First-principles data

| Crystal | Symmetry | Case | Functional | Median group velocity v_g of the heat carriers in the most thermally resistive direction [km/s] | Median lifetime of heat-carrying phonons along the direction of lowest thermal conductivity [ps] |
|---|---|---|---|---|---|
| mercuric molybdate | C2/c | at a temperature of 300 K | r2SCAN meta-GGA | 1.2 | 12 |